DFT results

[r²SCAN+rVV10] orthorhombic CuGeO3: single-axis rms displacement u_rms (Cu, 0 K) = 0.043 Å, single-axis rms displacement u_rms (Ge, 0 K) = 0.037 Å, single-axis rms displacement u_rms (O, 0 K) = 0.058 Å
[r2SCAN] Zr5Ge2Bi2 (Cmce): bulk modulus B = 105 GPa